With r²SCAN+rVV10 with HSE06 band edges, we obtain for P21/c SrNb2O6(011) on Pmn21 Cu2CdSiS4(010) a band offset VBM(SrNb2O6) − VBM(Cu2CdSiS4) of -1.56 eV and a band offset CBM(SrNb2O6) − CBM(Cu2CdSiS4) of 0.594 eV.